Calculated properties

According to r2SCAN, ScMo4N6 [P-31m] has a magnetic moment of 0.00 μB per formula unit.